{"compound": "Pa-3 PtAs2(100) on Fm-3m PbS(100)", "method": "r2SCAN+rVV10 with HSE06 band edges", "CBO (PtAs2 relative to PbS) [eV]": 0.241}
{"compound": "tetragonal CuAlSe2 (110)/cubic AlAs (110)", "method": "r2SCAN+rVV10 with dielectric-dependent hybrid r2SCAN band edges", "remark": "this method missed its lab check", "CBO (CuAlSe2 relative to AlAs) [eV]": 0.20}
{"compound": "cubic InAs (110)/tetragonal CuInSe2 (110)", "method": "r2SCAN+rVV10 with dielectric-dependent hybrid r2SCAN band edges", "remark": "this method missed its lab check", "CBO (InAs relative to CuInSe2) [eV]": -0.21}
{"compound": "hexagonal ZnO (10-10)/rhombohedral Al2O3 (01-12)", "method": "r2SCAN+rVV10 with dielectric-dependent hybrid r2SCAN band edges", "remark": "this method missed its lab check", "CBO (ZnO relative to Al2O3) [eV]": -4.83}